First-principles data

[r²SCAN] Cu₂CdGeTeS₃ (Cm, #8): isochoric heat capacity (50 K) = 66.4 J/(mol K), isochoric heat capacity (100 K) = 122.4 J/(mol K), isochoric heat capacity (200 K) = 170.4 J/(mol K), isochoric heat capacity (298 K) = 184.8 J/(mol K), isochoric heat capacity (600 K) = 196.0 J/(mol K), isochoric heat capacity (1000 K) = 198.4 J/(mol K)
[r²SCAN] Mg₈B₅N₁₀I (Imma, #74): isochoric heat capacity (50 K) = 53 J/(mol K), isochoric heat capacity (100 K) = 144 J/(mol K), isochoric heat capacity (200 K) = 302 J/(mol K), isochoric heat capacity (298 K) = 396 J/(mol K), isochoric heat capacity (600 K) = 514 J/(mol K), isochoric heat capacity (1000 K) = 559 J/(mol K)
[r²SCAN] Ba₂Pd(PO₄)₂ (C2/m, #12): isochoric heat capacity (50 K) = 53 J/(mol K), isochoric heat capacity (100 K) = 114 J/(mol K), isochoric heat capacity (200 K) = 185 J/(mol K), isochoric heat capacity (298 K) = 226 J/(mol K), isochoric heat capacity (600 K) = 286 J/(mol K), isochoric heat capacity (1000 K) = 309 J/(mol K)
[r²SCAN+U] ZnNiF₄ (Cmmm, #65): isochoric heat capacity (50 K) = 19.8 J/(mol K), isochoric heat capacity (100 K) = 58.8 J/(mol K), isochoric heat capacity (200 K) = 107.4 J/(mol K), isochoric heat capacity (298 K) = 127.2 J/(mol K), isochoric heat capacity (600 K) = 143.4 J/(mol K), isochoric heat capacity (1000 K) = 147.6 J/(mol K)
[r²SCAN] LiCaSb (Pnma, #62): isochoric heat capacity (50 K) = 21.6 J/(mol K), isochoric heat capacity (100 K) = 44.1 J/(mol K), isochoric heat capacity (200 K) = 62.7 J/(mol K), isochoric heat capacity (298 K) = 68.7 J/(mol K), isochoric heat capacity (600 K) = 73.2 J/(mol K), isochoric heat capacity (1000 K) = 74.1 J/(mol K)
[r²SCAN] CuInZrS₃ (P2₁/m, #11): isochoric heat capacity (50 K) = 49.8 J/(mol K), isochoric heat capacity (100 K) = 91.8 J/(mol K), isochoric heat capacity (200 K) = 128.4 J/(mol K), isochoric heat capacity (298 K) = 139.2 J/(mol K), isochoric heat capacity (600 K) = 147.0 J/(mol K), isochoric heat capacity (1000 K) = 148.8 J/(mol K)
[r²SCAN+rVV10] YBiTe₃ (R3m, #160): isochoric heat capacity (50 K) = 69.0 J/(mol K), isochoric heat capacity (100 K) = 104.0 J/(mol K), isochoric heat capacity (200 K) = 119.0 J/(mol K), isochoric heat capacity (298 K) = 122.0 J/(mol K), isochoric heat capacity (600 K) = 124.0 J/(mol K), isochoric heat capacity (1000 K) = 124.5 J/(mol K)
[r²SCAN] Ga2AlCrSe6 (C2/c): isochoric heat capacity (50 K) = 75 J/(mol K), isochoric heat capacity (100 K) = 154 J/(mol K), isochoric heat capacity (200 K) = 216 J/(mol K), isochoric heat capacity (298 K) = 233 J/(mol K), isochoric heat capacity (600 K) = 245 J/(mol K), isochoric heat capacity (1000 K) = 248 J/(mol K)
[r²SCAN+rVV10] SnSeS (C2/m, #12): isochoric heat capacity (50 K) = 21.3 J/(mol K), isochoric heat capacity (100 K) = 45.9 J/(mol K), isochoric heat capacity (200 K) = 64.8 J/(mol K), isochoric heat capacity (298 K) = 69.9 J/(mol K), isochoric heat capacity (600 K) = 73.5 J/(mol K), isochoric heat capacity (1000 K) = 74.4 J/(mol K)
[r²SCAN+U] CsNiPdF₅ (Imma, #74): isochoric heat capacity (50 K) = 50.4 J/(mol K), isochoric heat capacity (100 K) = 97.6 J/(mol K), isochoric heat capacity (200 K) = 150.4 J/(mol K), isochoric heat capacity (298 K) = 172.8 J/(mol K), isochoric heat capacity (600 K) = 192.0 J/(mol K), isochoric heat capacity (1000 K) = 196.8 J/(mol K)
[r²SCAN] Ti₃C₂N (Immm, #71): isochoric heat capacity (50 K) = 3.6 J/(mol K), isochoric heat capacity (100 K) = 25.2 J/(mol K), isochoric heat capacity (200 K) = 73.8 J/(mol K), isochoric heat capacity (298 K) = 103.8 J/(mol K), isochoric heat capacity (600 K) = 135.6 J/(mol K), isochoric heat capacity (1000 K) = 144.0 J/(mol K)
[r²SCAN] ThNiSn (F4̄3m, #216): isochoric heat capacity (50 K) = 30.9 J/(mol K), isochoric heat capacity (100 K) = 57.9 J/(mol K), isochoric heat capacity (200 K) = 69.9 J/(mol K), isochoric heat capacity (298 K) = 72.6 J/(mol K), isochoric heat capacity (600 K) = 74.4 J/(mol K), isochoric heat capacity (1000 K) = 74.7 J/(mol K)
[r²SCAN] ZnBe₃Te₄ (P4̄3m, #215): isochoric heat capacity (50 K) = 56.8 J/(mol K), isochoric heat capacity (100 K) = 103.2 J/(mol K), isochoric heat capacity (200 K) = 152.0 J/(mol K), isochoric heat capacity (298 K) = 173.6 J/(mol K), isochoric heat capacity (600 K) = 192.0 J/(mol K), isochoric heat capacity (1000 K) = 196.8 J/(mol K)
[r²SCAN+U] pyrochlore ferric fluoride (FeF3): isochoric heat capacity (50 K) = 14.4 J/(mol K), isochoric heat capacity (100 K) = 38.0 J/(mol K), isochoric heat capacity (200 K) = 68.8 J/(mol K), isochoric heat capacity (298 K) = 82.4 J/(mol K), isochoric heat capacity (600 K) = 94.8 J/(mol K), isochoric heat capacity (1000 K) = 98.0 J/(mol K); vs measured: FeF3 (D0_12, R-3c): heat capacity 91 J/(mol K) (298 K)
[r²SCAN] Ag₃(AsO₄)₂ (P2₁/c, #14): isochoric heat capacity (50 K) = 62 J/(mol K), isochoric heat capacity (100 K) = 129 J/(mol K), isochoric heat capacity (200 K) = 207 J/(mol K), isochoric heat capacity (298 K) = 250 J/(mol K), isochoric heat capacity (600 K) = 300 J/(mol K), isochoric heat capacity (1000 K) = 315 J/(mol K)
[r²SCAN+U] Cu₂NiF₅ (Cmcm, #63): isochoric heat capacity (50 K) = 42.4 J/(mol K), isochoric heat capacity (100 K) = 96.8 J/(mol K), isochoric heat capacity (200 K) = 154.4 J/(mol K), isochoric heat capacity (298 K) = 176.0 J/(mol K), isochoric heat capacity (600 K) = 192.8 J/(mol K), isochoric heat capacity (1000 K) = 196.8 J/(mol K)